Computed values

We ran r2SCAN+U on orthorhombic La3Cr2CmV2O12 (#25) and found that its mean net atomic charge of La from Bader analysis is 2.15 e, its mean net atomic charge of Cr from Bader analysis is 1.85 e, its Bader partial charge averaged over Cm sites is 2.13 e, its mean net atomic charge of V from Bader analysis is 1.94 e and its mean net atomic charge of O from Bader analysis is -1.35 e.
We ran r2SCAN meta-GGA on hexagonal Ta4SiC2As (#187) and found that its mean net atomic charge of Ta from Bader analysis is 1.55 e, its mean net atomic charge of Si from Bader analysis is -1.01 e, its mean net atomic charge of C from Bader analysis is -1.99 e and its mean net atomic charge of As from Bader analysis is -1.20 e.